Computed values

scandium sesquiselenide (space group Fddd), Sc_i, at the allowed chemical potentials that minimize its formation energy by r2SCAN with HSE06 band edges (remark: further charges may be stable) → formation energy in the +3 charge state with the Fermi level at the valence band maximum -3.60 eV, formation energy in the +2 charge state with the Fermi level at the valence band maximum -2.28 eV, formation energy in the +1 charge state with the Fermi level at the valence band maximum -0.88 eV, formation energy in the 0 charge state with the Fermi level at the valence band maximum 0.56 eV
ZnAlPS (space group R3m) by mBEEF → reciprocal of the direction-averaged inverse hole effective mass 0.404 m0
Mg2TeSe (space group Cm), Pm on Mg's site, site 2a at 0.75 0 0.21, in the growth that favours it most by r2SCAN+rVV10 with HSE06 band edges (remark: further charges may be stable) → formation energy with the Fermi level at midgap 0.77 eV
Ba2IrO4 (space group P4/mmm) by r²SCAN → main component Vzz of the EFG tensor at Ba 8.61 ×10²¹ V/m², Ba quadrupolar asymmetry parameter ηQ 0.33, magnitude of the Ba quadrupole coupling constant 49.1 MHz, frequency of the uppermost Ba NQR line 25.0 MHz, main component Vzz of the EFG tensor at O -5.74 ×10²¹ V/m², O quadrupolar asymmetry parameter ηQ 0.19
ZrNiCu (space group I4mm), lattice parameters set to TiNiCu values by GGA-PBEsol → lowest zone-center optical phonon frequency (negative if imaginary) 228.1 cm⁻¹
Y3RuO6 (space group R-3), evaluated at temperature T = 600 K by r²SCAN → lattice thermal conductivity (κl) along [100] 4.2 W/m·K, κ_lat (b axis) 4.2 W/m·K, lattice part of the thermal conductivity along c 3.1 W/m·K
SiTe (space group Cmc21) by HSE06 + spin-orbit coupling → ratio of electrical conductivity to relaxation time at 600 K without doping 0.0015 ×10¹⁸ per Ω m s, ratio of electrical conductivity to relaxation time at 900 K without doping 0.051 ×10¹⁸ per Ω m s
CrV2Te4 (space group C2/m) by r²SCAN → Cr 3d projected DOS at the Fermi level (states/eV per Cr atom) 0.48, V 3d projected DOS at the Fermi level (states/eV per V atom) 0.74, Te 5s projected DOS at the Fermi level (states/eV per Te atom) 0.022, Te 5p projected DOS at the Fermi level (states/eV per Te atom) 0.14
Cu2Ru3O8 (space group C2/m) by r²SCAN → Cu root mean square displacement (1D RMSD) at 298 K 0.077 angstrom, Ru root mean square displacement (1D RMSD) at 298 K 0.060 angstrom, O root mean square displacement (1D RMSD) at 298 K 0.075 angstrom
junction between Al0.3125In0.6875As and Al0.6875Ga0.3125As0.3125Sb0.6875 on a (001) InP substrate by HSE06 + spin-orbit coupling → conduction band offset Ec(Al0.6875Ga0.3125As0.3125Sb0.6875) − Ec(In0.6875Al0.3125As) 0.716 eV, valence band offset Ev(In0.6875Al0.3125As) − Ev(Al0.6875Ga0.3125As0.3125Sb0.6875) -0.424 eV, calculated band gap of Al0.3125In0.6875As 1.003 eV, calculated band gap of Al0.6875Ga0.3125As0.3125Sb0.6875 1.295 eV
Mn5CrO8 (space group C2/m) by r2SCAN+U → main component Vzz of the EFG tensor at Cr 3.35 ×10²¹ V/m², Cr quadrupolar asymmetry parameter ηQ 0.55, magnitude of the Cr quadrupole coupling constant 12.1 MHz, frequency of the uppermost Cr NQR line 6.37 MHz
BeZn4Se3Te2 (space group Imm2) by LDA → ΔHf -0.53 eV/atom
Fe3Sn (110) (space group Pm-3m) by r²SCAN → surface energy per unit area 1.60 J m-2
AgMgInF6 (space group P42nm) by r²SCAN (remark: signs depend on the cell's orientation) → electro-optic tensor element r51 0.26 pm/V, electro-optic tensor element r33 -0.24 pm/V, electro-optic tensor element r13 0.23 pm/V
YPoI (space group Pmmn) by r2SCAN+rVV10 → electron effective mass m* 0.63 m0
C14H16O8S (space group P21) by r2SCAN+rVV10 → electron effective mass m* 4.20 m0
Sr2PN3 (space group Cmce) by r²SCAN → ΔHf -1.20 eV/atom
C16H19NO3S (space group P1) by r2SCAN+rVV10 → per-atom electron population of the occupied N(2p) states 3.4, VBM-referenced center of mass of the occupied N 2p partial DOS -5.00 eV, per-atom electron population of the occupied S(3p) states 3.9, VBM-referenced center of mass of the occupied S 3p partial DOS -2.67 eV
CaP5 (space group P21/m) by r²SCAN → electronic DOS at the Fermi energy 0.28 per eV per atom
Mg2MnTaO6 (space group P21/m) by r2SCAN+U → maximum local spin magnetic moment μ_spin within a sphere 3.36 μB, E(best non-AM order) − E(best AM order) -21 meV per magnetic atom
K2MnSnBr6 (space group R-3) by r2SCAN+U+rVV10 → nearest-neighbour Mn–Br distance 2.68 angstrom, nearest-neighbour Sn–Br distance 2.94 angstrom, nearest-neighbour K–Br distance 3.24 angstrom
rhombohedral Bi4Se3 (0001) on an orthorhombic Bi2TeO6 (111) substrate by r2SCAN+rVV10 (remark: this method failed a lab check: work of separation) → work of separation W_sep 0.71 J m-2
Rb2Na3ReO6 (space group C2/m), F_O, Wyckoff position 4i (0.3, 0, 0.67) by r2SCAN with HSE06 band edges (remark: further charges may be stable) → ZPL energy for hole capture by the 0 charge state 2.18 eV, lattice relaxation energy for hole capture by the 0 charge state 0.93 eV, average phonon energy for hole capture in charge state 0 79 meV, lower-bound Huang-Rhys factor for capture of a hole by the defect with charge 0 11.8, vertical emission energy for radiative hole capture by the 0 state 1.25 eV
NbV2W2 (space group R-3m) by r²SCAN → compression modulus 230 GPa
Sr3CaMg4 (space group P4/mmm) by r²SCAN → spectral extent of optical hyperbolicity 0.00 eV, mean imaginary dielectric constant ε₂ due to interband transitions at wavelengths of 800 to 2500 nm 14
Rb2ZrBr5I (space group I4mm) by PET-MAD-S 1.6 (machine-learned potential) (remark: without LO-TO splitting) → highest Γ-point phonon frequency 227 cm⁻¹
HfRh2Zn (space group Fm-3m) by r²SCAN → DOS at the Fermi level (SOC included) 0.14 per eV per atom, atomization energy per atom with SOC 5.41 eV/atom
Nb5V5Cr2 (space group Pmmm), 1/1 superlattice by MACE-MPA-0 (machine-learned potential) → ΔHf 0.06 eV/atom
Zr5Sn2C3 (space group R-3m) by r²SCAN → main component Vzz of the EFG tensor at Sn -31.4 ×10²¹ V/m², Sn quadrupolar asymmetry parameter ηQ 0.00
NbPd4In (space group C2/m) by r²SCAN → resistivity × MFP, worst axis 20.8 ×10⁻¹⁶ Ω m²
Hf8C5N3 (space group R-3m) by r²SCAN → Hf root mean square displacement (1D RMSD) at 298 K 0.049 angstrom, C root mean square displacement (1D RMSD) at 298 K 0.057 angstrom, N root mean square displacement (1D RMSD) at 298 K 0.060 angstrom
C10H18O6 (space group P21/c) by r2SCAN+rVV10 → m*_DOS (electrons) 1.0 m0, conduction band effective density of states Nc at room temperature 2.7e+19 per cm³, spacing of the two lowest CBs 0.41 eV, mh 2.1 m0, DOS effective mass m*_DOS (holes) 2.4 m0, effective density of states for holes at room temperature 9.3e+19 per cm³